| Compound | Space group | Method | Remark | Result |
|---|---|---|---|---|
| CaLaZn2 | #225 | DFT-r2SCAN | - | unit cell volume (Z = 4) 406.9 Å³ |
| CaLaIr2Sn2 | P4mm | DFT-r2SCAN | - | unit cell volume (6 atoms) 144.4 Å³ |
| MgSc2GaTiN5 | P3m1 | DFT-r2SCAN | - | unit cell volume 112.3 Å³; number of atoms in the cell 10; volume per atom 11.23 Å³ |
| ZnB4Sn | #47 | SevenNet-0 (machine-learned potential) | doubtful: it relaxed to a cell whose proportions differ from the given one's by over 8% | unit cell volume (6 atoms) 67.39 Å³; volume per atom 11.23 Å³ |
| Mg2Rh | I4/mmm | DFT-PBE | - | unit cell volume (Z = 2) 104.0 Å³ |
| GeSiCSn | #156 | DFT-PBEsol | - | unit cell volume (4 atoms) 73.61 Å³ |
| InGaTa2O8 | #8 | DFT-r2SCAN | - | unit cell volume 322.4 Å³; number of formula units Z 2 |
| BaSnF6 | R-3m | r2SCAN-L | - | unit cell volume (hexagonal axes, Z = 3) 360.9 Å³; volume per atom 15.04 Å³ |
| Co2Ni3Si10 | Immm | DFT-PBEsol | - | unit cell volume 380.7 Å³; number of formula units Z 2; volume per atom 12.69 Å³ |
| Sc2Th5S8 | #71 | DFT-r2SCAN | - | unit cell volume (Z = 2) 704.7 Å³ |
| Cs4Cu3Ag | #25 | BEEF-vdW | - | unit cell volume 356.5 Å³; number of formula units Z 1 |
| SrY2SnO6 | #155 | DFT-PBE | - | unit cell volume (hexagonal axes) 466.8 Å³; number of atoms in the cell 30 |
| inverse Heusler Mn2CoSi | - | DFT (LDA) | - | unit cell volume 166.6 Å³; number of formula units Z 4 |
| Ba2PdAu | #31 | DFT-r2SCAN | - | unit cell volume (Z = 2) 257.5 Å³; volume per atom 32.19 Å³ |
| Ca2RuRhGe2 | #115 | revTPSS | - | unit cell volume (Z = 1) 120.0 Å³; volume per atom 19.99 Å³ |
| PuZrH4 | #123 | DFT-r2SCAN | - | unit cell volume (Z = 1) 64.26 Å³ |
| SrNi2As2 | #139 | SevenNet-0 (machine-learned potential) | - | unit cell volume 180.0 Å³; number of formula units Z 2 |
| FeGa2Al | #31 | DFT-r2SCAN | - | unit cell volume 246.7 Å³; number of formula units Z 4 |
| SiAs2S5 | #14 | r2SCAN+rVV10 | - | unit cell volume (Z = 4) 775.0 Å³ |
| SnGeO4 | #65 | DFT-PBE | - | unit cell volume 135.8 Å³; number of formula units Z 2; volume per atom 11.32 Å³ |
| Ba3Se2Br2 | #12 | r2SCAN+rVV10 | - | unit cell volume (Z = 2) 590.7 Å³; volume per atom 42.19 Å³ |
| HfPtSSe3 | #156 | r2SCAN+D3(BJ) | - | unit cell volume (Z = 1) 137.3 Å³ |
| Sr2Rh7P6 | #113 | r2SCAN+rVV10 | - | unit cell volume 502.5 Å³; number of atoms in the cell 30 |
| Ni3TeO6 | #146 | revPBE+D3 | D3 may have made this false | unit cell volume (hexagonal axes, 30 atoms) 315.0 Å³; volume per atom 10.50 Å³ |
| AuCd2 | #194 | DFT-r2SCAN | - | unit cell volume (6 atoms) 118.2 Å³ |
| NiFe2SiO6 | #14 | r2SCAN+U | - | unit cell volume (Z = 4) 441.6 Å³ |
| TaNbC | #10 | DFT-PBE | - | unit cell volume 168.8 Å³; number of atoms in the cell 12; volume per atom 14.07 Å³ |
| RbK3Cu4O4 | Imm2 | DFT-HSE06 | - | unit cell volume 544.1 Å³; number of formula units Z 2 |
| MgHfN2 | #166 | optB88-vdW | - | unit cell volume (hexagonal axes) 137.1 Å³; number of formula units Z 3 |
| Ta3Mo2C5 | #71 | DFT-PBEsol | - | unit cell volume (Z = 2) 213.2 Å³ |
| Y4Zr3O12 | P-1 | DFT-PBEsol | - | unit cell volume 247.6 Å³; number of formula units Z 1 |
| K2Na3Cl5 | #139 | PET-OMAD-S (machine-learned potential) | - | unit cell volume 514.8 Å³; number of formula units Z 2 |